First-principles data

potassium thallium fluoride (K3TlF4) in Pm-3m, no. 221 / HSE06 / computed bandgap 4.69 eV